DFT results

Within r2SCAN+rVV10, a sheet of Pb2SBr2 [Cmcm] (1 layer) is found to have an energy of cleavage of 0.45 J/m².
A sheet of alpha-MgCl2 [R-3m] (4 layers) was studied in HSE06+D3, where its energy of cleavage equals 0.16 J/m².
An ultrathin sheet of Br2Sn [P-3m1, No. 164] (thickness 1 layer) was studied in r2SCAN+rVV10, where its energy of cleavage equals 0.18 J/m².
An ultrathin sheet of Cl2O2Os [I4/mmm, No. 139] (3 layers thick) was studied in r2SCAN+D3(BJ)-ATM (remark: doubtful), where its energy of cleavage equals 0.30 J/m².
Within r2SCAN+D3(BJ), an ultrathin sheet of HfS2Se2Ti [P2/m, No. 10] (2 layers thick) is found to have an energy of cleavage of 0.39 J/m².
An ultrathin sheet of ordered PtSe1.5Te0.5 [P21/m, No. 11] (2 layers thick) was studied in r2SCAN+D3(BJ), where its energy of cleavage equals 0.53 J/m².
An ultrathin sheet of ReTe4W [P-1, No. 2] (2 layers thick) was studied in r2SCAN+D3(BJ), where its energy of cleavage equals 0.43 J/m².
An ultrathin sheet of Br4MgPb [P2/m, No. 10] (thickness 1 layer) was studied in MACE-MPA-0+D3(BJ) (machine-learned potential), where its energy of cleavage equals 0.17 J/m².
Within rVV10, an ultrathin sheet of Ga4S2SeTe [Pm, No. 6] (3 layers thick) is found to have an energy of cleavage of 0.32 J/m².
Within rVV10, an ultrathin sheet of MoReS6Ti [Cm, No. 8] (thickness 1 layer) is found to have an energy of cleavage of 0.47 J/m².
An ultrathin sheet of Al2Mg2Se3Te2 [P-3m1, No. 164] (2 layers thick) was studied in r2SCAN+D4, where its energy of cleavage equals 0.19 J/m².
Within r2SCAN+D3(BJ), a sheet of AsSe2 [C2/m] (1 layer) is found to have an energy of cleavage of 0.35 J/m².